Simulation summary

r2SCAN+rVV10 gives defect chalcopyrite CdIn2Se4 [I-4, No. 82] a unit cell volume (Z = 2) of 399.8 Å³.
r²SCAN predicts that tetragonal RaPt2O4 [I4_1/a, No. 88] has a unit cell volume of 435.1 Å³ and a number of formula units Z of 4.
GGA-PBEsol gives orthorhombic W4Ir2PtAg [Pmm2, No. 25] a unit cell volume of 120.0 Å³, a number of formula units Z of 1 and a volume per atom of 15.00 Å³.
LDA gives half-Heusler NbRuSb [F-43m, No. 216] a unit cell volume of 225.6 Å³ and a number of atoms in the cell of 12.
HSE predicts that cubic Co7Al [Fm-3m, No. 225] has a unit cell volume of 372.8 Å³ and a number of formula units Z of 4.
GGA-PBEsol predicts that cubic HfCo2In [Fm-3m, No. 225] has a unit cell volume of 233.4 Å³ and a number of formula units Z of 4.
r2SCAN+rVV10 predicts that La2Cl3 [C2/m] has a unit cell volume (Z = 4) of 612.8 Å³ and a volume per atom of 30.64 Å³.
HSEsol predicts that Na2Ba3H4SBr2 [I4/mmm] has a unit cell volume (24 atoms) of 550.3 Å³.
GGA-PBEsol gives ilmenite CdSnO3 [R-3] a unit cell volume (hexagonal axes, Z = 6) of 391.8 Å³.
PET-OMAD-S (machine-learned potential) gives CuAgHgSnS2Se2 [P1] a unit cell volume of 381.0 Å³, a number of formula units Z of 2 and a volume per atom of 23.81 Å³.
r2SCAN+SOC gives orthorhombic Ti6MoCu [Pmmm, No. 47] a unit cell volume of 128.7 Å³ and a number of atoms in the cell of 8.
r²SCAN predicts that trigonal Ag5In2O6 [P-31m, No. 162] has a unit cell volume of 184.0 Å³ and a number of atoms in the cell of 13.
r²SCAN predicts that Ca2LaTaO6 [P21] has a unit cell volume (Z = 2) of 272.6 Å³.
r²SCAN predicts that trigonal Ca3Cu2Zn2P4 [P-3m1, No. 164] has a unit cell volume of 205.3 Å³ and a number of atoms in the cell of 11.
GGA-PBEsol predicts that rhombohedral VCo3Si4 [R3, No. 146] has a unit cell volume (hexagonal axes, Z = 3) of 270.4 Å³.
PBE+D4 gives CuAu-ordered Ga2PAs a unit cell volume of 85.29 Å³ and a number of atoms in the cell of 4.